DFT results

When the tungsten titanium nitride WTiN (C2/m) (on the lattice of WMoN) is calculated with r2SCAN, the mean distance to the nearest neighbour is 2.089 Å and the mean distance from the Ti site to its 3 nearest neighbours is 2.063 Å.
When the (021) surface of rhodium hafnium silicide Rh2HfSi (Cmcm) is calculated with r2SCAN, the surface energy is 2.19 J/m².
We ran r2SCAN on the lanthanum copper palladium oxide LaCu3Pd4O12 (Im-3) and found that its log moment slope with log volume is 0.11 and its hydrostatic bulk modulus is 209 GPa.
We ran r2SCAN on the scandium oxide ScO (Pmmn) and found that its bulk modulus is 135 GPa.
We ran r2SCAN+rVV10 on the (001) Bi3 Sb1 Te6 surface (P2_1/m) (Te-terminated, with Bi and Te beneath, from the bulk band edges) and found that its surface ionization energy is 4.93 eV.
When the lanthanum magnesium sulfide La6Mg23S (Fm-3m) is calculated with r2SCAN, the absorption of a small sphere in water (400 to 700 nm) is 19 μm²/μm³ and the absorption of a small sphere in water (700 to 1350 nm) is 3.6 μm²/μm³.
We ran r2SCAN on the potassium calcium zirconium oxide K2CaZr3O8 (R3m) and found that its energy above hull is 72 meV/atom, its cohesive energy is 6.31 eV/atom and its density is 3.58 g/cm³.
We ran r2SCAN on AmMgH4 (Cmc21) and found that its mean Bader basin volume (Am) is 22.1 Å³, its mean Bader basin volume (Mg) is 5.7 Å³ and its mean Bader basin volume (H) is 10.0 Å³.
We ran r2SCAN+rVV10 with HSE06 band edges on Pm-3m Ba3SnO(100) on Fm-3m KF(100) (remark: this method failed a lab check: a barrier's change between two metals on one substrate) and found that its electron barrier is 2.41 eV and its hole barrier is 5.99 eV.
We ran r2SCAN on thiospinel CuIr2S4 and found that its nearest neighbours (Cu–S) is 2.30 Å and its nearest neighbours (Ir–S) is 2.37 Å.
We ran r2SCAN on Li2SrSiO4 (I-42m) and found that its bulk modulus is 99 GPa.
We ran at 0 K, r2SCAN on Ga2TeS2 (I41md) and found that its largest clamped Pockels coefficient r is 1.44 pm/V, its largest clamped n³r over the permittivity along the field is 2.61 pm/V and its clamped n³r in the best direction is 18.9 pm/V.
When the nickel vanadium oxide Ni2V2O7 (C2/c) is calculated with HSE06 (remark: not the ground state), the calculated band gap is 3.28 eV.
We ran r2SCAN on Ta2O5 (Pmmn) and found that its elastic constant (C11) is 374 GPa, its elastic constant (C12) is 197 GPa, its elastic constant (C13) is 93.6 GPa, its elastic constant (C22) is 371 GPa, its elastic constant (C23) is 122 GPa and its elastic constant (C33) is 371 GPa.
When C12H8Cl2N4Ni (P2_1/c) is calculated with r2SCAN+rVV10, the electron effective mass is 4.10 electron masses.
When the cesium sodium chromium oxide CsNa2CrO4 (I-42m) is calculated with r2SCAN+U shifted to the HSE06 gap, the refractive index at long wavelengths is 1.76, the electronic permittivity is 3.11, the refractive index at 589 nm is 1.80, the birefringence at long wavelengths is 0.013, the birefringence at 589 nm is 0.023 and the onset of direct absorption at 1 per μm is 4.23 eV.